First-principles data

CaLa<sub>2</sub>InN in #123 by PET-MAD-S 1.6 (machine-learned potential) -> unit-cell volume (Z = 1) 129.3 Å³
Ra2YPaO6 in I4/m by DFT-HSE06 -> unit-cell volume (Z = 2) 343.2 Å³
CuBiF<sub>4</sub> in #166 by DFT-r2SCAN -> unit-cell volume (hexagonal axes) 252.8 Å³, number of atoms in the cell 18
Cu<sub>3</sub>Ti in #59 by BEEF-vdW -> unit-cell volume (8 atoms) 106.2 Å³
indium oxychloride in #59 by PBE+D3(BJ) -> unit-cell volume 118.1 Å³, number of formula units Z 2
K<sub>2</sub>PdO<sub>2</sub> in #71 by r2SCAN+rVV10 -> unit-cell volume (10 atoms) 157.7 Å³
Y4As2Se3 in P-6m2 by DFT (LDA) -> unit-cell volume 234.3 Å³, number of formula units Z 1
CaGe3Se4 in Pm by r2SCAN+rVV10 -> unit-cell volume 193.0 Å³, number of formula units Z 1
ZrPd<sub>2</sub>Zn in #194 by DFT-HSE06 -> unit-cell volume 136.1 Å³, number of atoms in the cell 8, volume per atom 17.01 Å³
ScPd in #63 by DFT-r2SCAN -> unit-cell volume 148.8 Å³, number of formula units Z 4
IrPt2PdSi4 in Pm by MACE-MPA-0 (machine-learned potential) -> unit-cell volume (8 atoms) 119.4 Å³
CaRhBeSi2 in P4/nmm by DFT-PBE -> unit-cell volume 160.9 Å³, number of formula units Z 2